* NbPt2S4Se2 (space group C2/m), at 6 GPa: GFN1-xTB (tight binding) D(E) averaged from about 0.2 eV below to about 0.2 eV above E_F 0.739 states/eV per atom
* FeB-type MnB (space group Pnma), (100) surface, ending in Mn over B: r²SCAN workfunction 3.4 eV
* barium metaniobate (BaNb2O6) (space group P-31m): r²SCAN (remark: has imaginary modes) frequency of the most unstable phonon mode -94 cm-1, high-frequency edge of the phonon DOS 753 cm-1
* ScHfAg4 (space group P4/mmm): r²SCAN plasma energy 3.20 eV, root-mean-square Fermi velocity 5.21 ×10⁵ m/s, product of resistivity and mean free path 26.8 ×10⁻¹⁶ Ω m², smallest intraband plasma frequency 1.81 eV, max. plasma freq. 3.71 eV, ρλ along the most favorable axis 20.0 ×10⁻¹⁶ Ω m²
* intermetallic ScTi6Ru7(11-20) surface (space group R-3): r²SCAN workfunction 3.8 eV
* MgCu5Ga2 (space group P4/mmm): r²SCAN real part of the relative permittivity at 633 nm -2.2, Im(ε) at 633 nm 4.4
* beryllium bromide (BeBr2) (space group Ibam): PET-MAD (a learned potential that was trained on r2SCAN), at its own relaxed structure and not DFT's ΔH_f -1.2 eV per atom [measured: formation enthalpy = -369.9 kJ/mol (298 K)]
* Ba4Ga2O7 (space group P21/c), (010) surface, ending in Ba over Ba2O: r²SCAN surface energy 0.7 J/m²